Calculated properties

## H3InO3 [R-3, no. 148]
r2SCAN meta-GGA results
hole effective mass in the ab plane: 2.5 m_e
hole effective mass along the c axis: 2.5 m_e

## Ca2FN [R3m, no. 160]
r2SCAN meta-GGA results
hole effective mass in the ab plane: 4.9 m_e

## Bi3Se6Y [P21/m, no. 11]
r²SCAN+rVV10 results
hole effective mass at 3° from the c axis: 0.52 m_e
hole effective mass along [010]: 1.1 m_e
hole mass 3° off the bc-plane normal: 2.5 m_e

## B2BaFeO6 [P-1, no. 2]
r²SCAN+U results
effective hole mass 11° away from the [110] direction: 2.4 m_e
effective hole mass 17° away from the [1−10] direction: 8.5 m_e
hole effective mass at 14° from the normal to the ab plane: 15 m_e

## Ca2BiSbO6 [R-3]
r2SCAN meta-GGA results
hole effective mass in the ab plane: 2.2 m_e
hole effective mass along the c axis: 1.9 m_e

## AlO6ScV2 [P1, no. 1]
r²SCAN+U results
effective hole mass 17° away from the [01−1] direction: 4.3 m_e
m_h at 24° to [100]: 5.8 m_e
effective hole mass 17° away from the [1−1−1] direction: 12 m_e

## InSiTe [R-3m, no. 166]
r²SCAN+rVV10 results
hole effective mass in the ab plane: 1.2 m_e
hole effective mass along the c axis: 0.11 m_e

## CoKN3Np [P-1, no. 2]
r2SCAN meta-GGA results
hole mass 4° off the bc-plane normal: 0.37 m_e
effective hole mass 4° away from the [01−1] direction: 4.5 m_e

## C12H13N3O2S [P-1]
r²SCAN+rVV10 results
m_h at 8° to [100]: 1.8 m_e
hole effective mass m_h* at 9° from the b* axis: 6.3 m_e
hole effective mass at 14° from the c axis: 22 m_e

## Ca2I2Se [R-3m, no. 166]
r²SCAN+rVV10 results
hole effective mass in the ab plane: 1.6 m_e
hole effective mass along the c axis: 0.58 m_e

## KIn(SeO4)2 [R-3]
r2SCAN meta-GGA results
hole effective mass in the ab plane: 7.4 m_e
hole effective mass along the c axis: 3.7 m_e

## Ba2La2NiO12Te2 [R-3, no. 148]
r²SCAN+U results
hole effective mass in the ab plane: 3.9 m_e
hole effective mass along the c axis: 22 m_e

## SrTi4O8 [P-1]
r²SCAN+U results
hole mass 26° off the bc-plane normal: 2.9 m_e
effective mass of holes at 27° to the b-axis: 44 m_e

## Br6CoHf [P-31c, no. 163]
r²SCAN+U+rVV10 results
hole effective mass in the ab plane: 2.8 m_e
hole effective mass along the c axis: 20 m_e

## ZrGeO4 [I41/amd]
r2SCAN meta-GGA results
hole effective mass in the ab plane: 2.0 m_e
hole effective mass along the c axis: 5.6 m_e

## F5KTl4 [I4/m, no. 87]
r2SCAN meta-GGA results
hole effective mass in the ab plane: 1.6 m_e
hole effective mass along the c axis: 1.1 m_e